Simulation summary

Within r2SCAN, monoclinic Sr<sub>2</sub>CaNi<sub>3</sub>Si<sub>6</sub> in C2/m, no. 12 is found to have a lowest optical phonon at the zone centre (negative if imaginary) of 96.96 cm⁻¹.

Within r2SCAN, monoclinic AgO in P2<sub>1</sub>/c, no. 14 (at 300 K) is found to have a lattice thermal conductivity of 6.8 W/(m K), an isotopically pure lattice thermal conductivity of 6.8 W/(m K), a lattice thermal conductivity in 100 nm grains of 5.3 W/(m K), a lattice thermal diffusivity of 2.6 mm²/s, an isochoric heat capacity of 2.56 MJ/(m³ K) and a heat capacity weighted anharmonic linewidth percent of frequency of 1.4.

monoclinic WNbS<sub>2</sub>Se<sub>2</sub> in Cm, no. 8 was studied in rVV10, where its volume equals 20.6 Å³/atom.

Within r2SCAN+U+rVV10, RbV2Br6 in C2/m is found to have a bulk over shear modulus of 2.26, a longitudinal sound speed of 2.83 km/s, a transverse sound speed of 1.49 km/s, a mean sound speed of 1.67 km/s, a Debye temperature of 156 K and a minimum lattice thermal conductivity of 0.32 W/(m K).

The point defect Cl<sub>S</sub> in orthorhombic BaTeS<sub>3</sub> in Pnma, no. 62 (site 4c at 0.13 0.25 0.56) was studied in r2SCAN+rVV10 with HSE06 band edges, where its zero phonon line (hole capture at charge 0) equals 1.39 eV, its relaxation energy (hole capture at charge 0) equals 0.80 eV, its mean phonon energy (hole capture at charge 0) equals 19 meV, its lower bound on the Huang Rhys factor (hole capture at charge 0) equals 43.3, its classical barrier to nonradiative capture (hole capture at charge 0) equals 0.11 eV and its emission peak if radiative (hole capture at charge 0) equals 0.58 eV.

rhombohedral NaSmS<sub>2</sub> in R-3m, no. 166 was studied in r2SCAN, where its shear modulus equals 31 GPa and its Young's modulus equals 76 GPa.

Within HSE06, the point defect H<sub>i</sub> in melt-quenched amorphous Al–Mg–O (28.6 at.% Al, 14.3 at.% Mg and 57.1 at.% O) (mean over sites) (remark: this method failed its lab check; a learned potential made the glass) is found to have a transition level above valence band (+1/0) of 5.13 eV, a transition level below conduction band (+1/0) of 0.04 eV, a transition level above valence band (0/-1) of 2.47 eV, a transition level below conduction band (0/-1) of 2.70 eV, a transition level above valence band (+1/-1) of 3.80 eV and a transition level below conduction band (+1/-1) of 1.37 eV.

tetragonal W<sub>3</sub>MoCu<sub>2</sub>Co<sub>10</sub> in P4/mmm, no. 123 was studied in PET-OMat-S (machine-learned potential), where its formation energy equals 0.04 eV/atom.

rhombohedral Ga<sub>4</sub>AlAs<sub>4</sub>Sb(11-20) surface in R3m, no. 160 (6.1 Å film) was studied in HSE06, where its surface electron affinity equals 4.62 eV.

Cs3Ag3Ta2S8 in C2 was studied in r2SCAN+rVV10, where its distance to the next valence band equals 0.12 eV.

Within the RPA on formation and cohesion (on r2SCAN's orbitals), B2 VMn (remark: from α-Mn) is found to have a formation energy by the RPA of -0.10 eV per atom.

orthorhombic Zn<sub>2</sub>AlO<sub>2</sub>N(310) surface in Cmc2<sub>1</sub>, no. 36 (terminated by ZnO over ZnAlON, from the bulk band edges) was studied in HSE06, where its surface electron affinity equals 3.61 eV.

monoclinic MgNiGe<sub>2</sub>O<sub>6</sub> in P2<sub>1</sub>/c, no. 14 was studied in r2SCAN+U, where its formation energy equals -2.04 eV/atom.

orthorhombic Ca<sub>2</sub>Ga<sub>2</sub>O<sub>5</sub> in Ima2, no. 46 was studied in HSE06, where its theoretical smallest direct gap equals 3.969 eV and its median energy of the optical transitions equals 10.91 eV.

Within PBEsol, CdPo in P63mc is found to have a magnetic moment of 0.00 μB/atom.

Within r2SCAN with HSE06 band edges, the point defect H<sub>i</sub> in monoclinic Ba<sub>2</sub>TiO<sub>4</sub> in P2<sub>1</sub>/c, no. 14 (in the growth that favours it most) is found to have a formation energy with Fermi level in mid gap of 0.70 eV.

Within r2SCAN+rVV10, monoclinic Cs<sub>2</sub>YPaS<sub>4</sub> in P2/m, no. 10 is found to have a theoretical band gap of 0.00 eV.

The point defect Zr<sub>Ti</sub> (site 2 of 2) in orthorhombic Ti<sub>3</sub>NbGe<sub>8</sub> in C222, no. 21 (1 in 6) was studied in PBEsol, where its density of states within about 0.4 eV of the Fermi level equals 0.319 states/eV per atom.

tetragonal SnMoO<sub>4</sub> in I4<sub>1</sub>md, no. 109 was studied in r2SCAN, where its mean absorption of a small sphere in water from 400 to 700 nm equals 1.2 μm² per μm³.

Within r2SCAN, BaCaCoWO6 in F-43m is found to have a volume of 12.6 Å³/atom.

monoclinic La<sub>3</sub>Zn<sub>2</sub>Si<sub>2</sub> in C2/m, no. 12 was studied in r2SCAN, where its formation energy equals -0.62 eV/atom.

monoclinic Ba<sub>2</sub>SrCaS<sub>4</sub> in P2/m, no. 10 was studied in HLE17 (remark: doubtful), where its electron effective mass equals 0.53 m_e.

Within r2SCAN, tetragonal La<sub>8</sub>Sn<sub>5</sub>Te in I-4, no. 82 is found to have a magnetisation of 0.045 T and a spin polarisation at Fermi level of 47 %.

CuNiO2 in I4122 (+3% biaxial strain in the (100) plane, other dimensions held) was studied in r2SCAN, where its mean distance to the nearest neighbour equals 1.924 Å, its shortest distance from O to its first shell of neighbours equals 1.908 Å and its longest distance from O to its first shell of neighbours equals 1.974 Å.